First-principles data

Ge$_6$Te$_{44}$S$_{50}$ glass by r2SCAN+rVV10 (remark: a learned potential made the glass) => mass density 4.16 g/cm³
ZnSrOSe (Pnma, No. 62) by r²SCAN => energy separation between the two highest valence bands 0.04 eV